La2AgAl3 (P6/mmm, hexagonal) by r2SCAN meta-GGA → cell volume 296.8 Å³, number of formula units Z 2
BaRh2Cu3 (P6/mmm, hexagonal) by GGA-PBEsol → volume of the conventional unit cell (6 atoms) 96.89 Å³
BaMnAlIn2 (P4/mmm, tetragonal) by r2SCAN-L → volume of the conventional unit cell 125.3 Å³, number of formula units Z 1
KNaPb7 (P3m1) by PET-OMat-S (machine-learned potential) → unit cell volume (9 atoms) 325.8 Å³
Ba3Cd3SbAs2H3 (R3, rhombohedral) by TM → cell volume (hexagonal axes, Z = 3) 833.8 Å³
InGaZnO4 (R3m) by PET-MAD-S 1.6 (machine-learned potential) → unit cell volume (hexagonal axes) 244.3 Å³, number of formula units Z 3
guanajuatite (Bi2Se3) by PET-OMAD-S+D3(BJ) (machine-learned potential) → unit cell volume 516.0 Å³, number of formula units Z 4, volume per atom 25.80 Å³
wurtzite BP (P6_3mc, hexagonal) by GGA-PBE → conventional cell volume 46.98 Å³, number of formula units Z 2
Si4C (Cm, monoclinic) by PET-OMAD-S (machine-learned potential) → unit cell volume (Z = 4) 314.2 Å³, volume per atom 15.71 Å³
MoWPt6Cu4 (I4/mmm) by EAM (force field) → cell volume V 335.3 Å³, number of formula units Z 2
rutile-type ZrO2 (P42/mnm) by r2SCAN meta-GGA → conventional cell volume (Z = 2) 77.31 Å³, volume per atom 12.89 Å³
Li4HgNiO3 (P4/mmm, tetragonal) by r2SCAN meta-GGA → unit cell volume (Z = 1) 94.14 Å³